Calculated properties

Crystal; Space group; Method; Computed band gap [eV]
ordered SrRh2Sn0.5Ge1.5; P-4m2; HSE06; 0.0